Calculated properties

WC predicts that a (100)-oriented surface of Sr2Pd2Ag (space group No. 127) (7.4 Å film) has a work function of 1.72 eV.
r2SCAN meta-GGA predicts that a (0001)-oriented surface of CoNi2Al4 (space group No. 166) (19.4 Å film) has a work function of 4.30 eV.
HSE06 hybrid DFT predicts that the (110) surface of V5Cr4 (space group I4/mmm) (12.3 Å film) has a work function of 4.99 eV.
HSE06 hybrid DFT predicts that a (101)-oriented surface of Ca5Pd4Au (space group No. 123) (13.7 Å film) has a work function of 3.31 eV.
r2SCAN meta-GGA predicts that a (11-21)-oriented surface of NdPtSn (space group No. 189) (top layer 2 Pt, then 2 Nd) has a work function of 3.44 eV.
DFT (PBEsol) predicts that the (101) surface of Sc2Au (space group Pnma) has a work function of 3.65 eV.
r2SCAN meta-GGA predicts that a (111)-oriented surface of GdPt4In (space group No. 216) (top layer half a layer of In, then Pt) has a work function of 4.12 eV.
r2SCAN meta-GGA gives a (210)-oriented surface of Ta3Ru5B2 (space group No. 127) (top layer 2 Ru (out of Ru2B2), then Ta) a work function of 4.44 eV.
r2SCAN meta-GGA predicts that a (011)-oriented surface of Ba6Pd (space group No. 62) has a work function of 2.29 eV.
r2SCAN meta-GGA gives the (101) surface of Sr4Ca5 (space group I4/mmm) (ending in half a plane of Sr2Ca over SrCa2) a work function of 2.71 eV.
r2SCAN meta-GGA predicts that a (10-10)-oriented surface of YMgGa (space group No. 189) (top layer Mg, then Ga) has a work function of 3.86 eV.
r2SCAN meta-GGA gives a (001)-oriented surface of Ca3Au2Ga4 (space group No. 12) (top layer Ga, then Ca) a work function of 2.89 eV.